We ran r²SCAN on Y$_5$Pd$_2$Sn [I4/mcm, No. 140] and found that its Y 4d contribution to N(E$_F$) in states per eV per Y atom is 1.09, its Pd 4d contribution to N(E$_F$) in states per eV per Pd atom is 0.14, its Sn 5s contribution to N(E$_F$) in states per eV per Sn atom is 0.018 and its Sn 5p contribution to N(E$_F$) in states per eV per Sn atom is 0.25.
We ran r²SCAN on Sr$_2$Au$_6$Al [Fm-3m, No. 225] and found that its N(E$_F$) with SOC is 0.32 per eV per atom.
We ran r2SCAN+U on In$_3$CrF$_6$ [P4/mnc, No. 128] and found that its chromium electric field gradient (V$_{zz}$) is 0.015 ×10²¹ V/m², its η$_Q$(Cr) is 0.00, its absolute value of the nuclear quadrupole coupling constant of chromium is 0.055 MHz and its highest Cr NQR frequency is 0.028 MHz.
We ran r²SCAN on TaFe$_3$B$_2$ [P6/mmm, No. 191] and found that its total magnetic moment per atom is 0.00 μB per atom.
When CdInI$_3$ [C2/m, No. 12] is calculated with r2SCAN+rVV10, the band center ε_5p − E$_{VBM}$ of occupied I states is -1.97 eV.
We ran r2SCAN+rVV10 on AgSbSe$_2$ [Pnma, No. 62] and found that its silver electric field gradient (V$_{zz}$) is 3.18 ×10²¹ V/m², its η$_Q$(Ag) is 0.64, its antimony electric field gradient (V$_{zz}$) is -20.2 ×10²¹ V/m², its η$_Q$(Sb) is 0.05, its absolute value of the nuclear quadrupole coupling constant of antimony is 266 MHz and its highest Sb NQR frequency is 79.7 MHz.
When TbPdGe2 [Immm] is calculated with r²SCAN, the absorption cross section per unit volume of a small sphere in water from 400 to 700 nm is 15 μm²/μm³ and the absorption cross section per unit volume of a small sphere in water from 700 to 1350 nm is 5.7 μm²/μm³.
When SrScS$_2$ [R-3m, No. 166] is calculated with SCAN, the mean density of states in a window of roughly ±0.2 eV centred on E$_F$ is 0.439 states/eV per atom and the average electron speed at the Fermi level is 5.046 10⁵ m/s.